First-principles data

Compound; Symmetry; Theory; Result
orthorhombic BaCuScTe3; Cmcm; r2SCAN; "Frohlich mass (hole) 0.36 m_e; Frohlich mass (electron) 0.63 m_e"
orthorhombic BaMg2S3; Immm; r2SCAN; "density 3.37 g/cm³; energy above competing phases 23 meV/atom; cohesive energy 4.29 eV/atom"